Q: What does r2SCAN give for tetragonal K₃CmF₈ (I4/mmm, tetragonal)?
A: The M_tot is 5 μB per formula unit and the saturation magnetisation μ_0M_s is 0.29 T.

Q: What does r2SCAN+U give for LuCo2CmO6 (Pmc21)?
A: The M_tot is 0.00 μB per formula unit.